Computed values

r²SCAN gives hexagonal CuHo3SiSe7 [P63, #173] a conventional cell volume of 546.7 Å³, a number of formula units Z of 2 and a volume per atom of 22.78 Å³.

PBEsol gives tetragonal GaMn4Hf5 [P4/mmm, #123] a conventional cell volume of 157.6 Å³, a number of atoms in the cell of 10 and a volume per atom of 15.76 Å³.

rev-vdW-DF2 gives rhombohedral Rh3Te4 [R-3m, #166] a conventional cell volume (hexagonal axes, Z = 3) of 481.2 Å³.

PBE+U predicts that trigonal AlCoLiF6 [P-31c, #163] has a conventional cell volume of 188.8 Å³, a number of formula units Z of 2 and a volume per atom of 10.49 Å³.

r²SCAN gives ZnGa2Te4 [P-42m] a conventional cell volume of 214.1 Å³ and a number of atoms in the cell of 7.

LDA gives defect chalcopyrite Al2CdTe4 a conventional cell volume (14 atoms) of 433.6 Å³.

MACE-MPA-0 (machine-learned potential) predicts that rhombohedral Pt3FeHf2 [R-3m, #166] has a conventional cell volume (hexagonal axes, 18 atoms) of 300.5 Å³.

r²SCAN predicts that orthorhombic AlCuZr [Imm2, #44] has a conventional cell volume of 201.1 Å³ and a number of atoms in the cell of 12.

r²SCAN gives tetragonal AgZnZrHf [P4mm, #99] a conventional cell volume (Z = 1) of 76.34 Å³.

r²SCAN predicts that Ba5Mg4Ag [P4/mmm] has a conventional cell volume of 402.7 Å³ and a number of formula units Z of 1.

MACE-MPA-0 (machine-learned potential) predicts that monoclinic Tl5LaTe4 [C2/m, #12] has a conventional cell volume of 791.6 Å³ and a number of formula units Z of 2.

r²SCAN gives Ba4SrTe5 [I4/mmm] a conventional cell volume of 857.2 Å³ and a number of formula units Z of 2.

r²SCAN predicts that BaCaHg4 [P6/mmm] has a conventional cell volume of 173.1 Å³ and a number of formula units Z of 1.

PBE predicts that monoclinic NiTi2ZrSi4 [Pm, #6] has a conventional cell volume of 119.8 Å³ and a number of formula units Z of 1.

PBEsol predicts that baddeleyite-type HfO2 has a conventional cell volume (12 atoms) of 136.2 Å³.

PBEsol predicts that PbSiO4 [P2/c] has a conventional cell volume (Z = 2) of 126.2 Å³.

HSE06 predicts that tetragonal Ge5SSe2Te2 [I4mm, #107] has a conventional cell volume of 484.6 Å³ and a number of formula units Z of 2.

r²SCAN predicts that AuRhO2 [R-3m] has a conventional cell volume (hexagonal axes, Z = 3) of 152.4 Å³ and a volume per atom of 12.70 Å³.

HSE06 predicts that trigonal V2ZrBaO8 [P-3m1, #164] has a conventional cell volume of 200.4 Å³, a number of formula units Z of 1 and a volume per atom of 16.70 Å³.

BEEF-vdW predicts that triclinic Au3Ag3Fr2S4 [P-1, #2] has a conventional cell volume of 415.3 Å³ and a number of formula units Z of 1.

PET-OMat-S (machine-learned potential) predicts that LaLuCo2Si2 [Imma] (remark: doubtful: it relaxed to a cell whose proportions differ from the given one's by over 8%) has a conventional cell volume of 436.1 Å³ and a number of formula units Z of 4.

r2SCAN+rVV10 predicts that monoclinic Ag3ScP2O8 [C2/m, #12] has a conventional cell volume (Z = 2) of 346.9 Å³.

r2SCAN+D3(BJ)-ATM gives tetragonal HfBa2O4 [I4/mmm, #139] a conventional cell volume (14 atoms) of 232.4 Å³.

rev-vdW-DF2 predicts that tetragonal SnPbO3 [P4mm, #99] has a conventional cell volume of 69.93 Å³ and a number of formula units Z of 1.